DFT results

* InPNi<sub>2</sub>O<sub>6</sub> (No. 146): DFT (PBEsol) volume of the conventional unit cell (hexagonal axes) 288.3 Å³, number of atoms in the cell 30
* MoVIr2 (P4/mmm): DFT (PBEsol) conventional cell volume (4 atoms) 55.98 Å³
* InGaTe2 (I4/mcm): DFT (PBEsol) unit-cell volume 454.5 Å³, number of atoms in the cell 16
* SO<sub>2</sub> (sulfur(IV) oxide) (No. 46): PET-MAD-S 1.6 (machine-learned potential) cell volume 555.7 Å³, number of atoms in the cell 24
* InGaO<sub>3</sub> II: PBE+D3(BJ) unit cell volume 119.6 Å³, number of atoms in the cell 10
* antifluorite Rb2S (Fm-3m): LAK unit cell volume 464.2 Å³, number of atoms in the cell 12
* In7Zr10N15 (P-3m1): DFT (PBEsol) cell volume V 482.6 Å³, number of formula units Z 1
* Sc<sub>9</sub>Tl<sub>2</sub>B<sub>16</sub> (No. 187): r2SCAN meta-GGA unit cell volume (27 atoms) 312.9 Å³
* MnP-type vanadium(II) sulfide: DFT (PBEsol) volume of the conventional unit cell (Z = 4) 104.1 Å³
* SrFeN2 (Cmce): r2SCAN meta-GGA volume of the conventional unit cell (32 atoms) 445.4 Å³
* RbErTe<sub>2</sub> (No. 166): r2SCAN meta-GGA conventional cell volume (hexagonal axes) 449.0 Å³, number of atoms in the cell 12
* LiNbO3-type lithium metatantalate: DFT-LDA unit cell volume (hexagonal axes) 304.9 Å³, number of formula units Z 6, volume per atom 10.16 Å³
* Ba2NiLi (R3m): r2SCAN+rVV10 unit cell volume (hexagonal axes, 12 atoms) 433.9 Å³
* Al<sub>2</sub>Ga<sub>6</sub>Te<sub>3</sub>Se<sub>3</sub>S<sub>2</sub> (No. 6): PBE+D3(BJ) unit cell volume 413.2 Å³, number of formula units Z 1
* ScPt<sub>2</sub>Ni (No. 139): HISS (remark: doubtful) volume of the unit cell 121.6 Å³, number of atoms in the cell 8, volume per atom 15.20 Å³
* ordered Sr<sub>0.5</sub>Ca<sub>0.5</sub>AuAs (No. 189): r2SCAN+rVV10 unit cell volume 392.8 Å³, number of atoms in the cell 18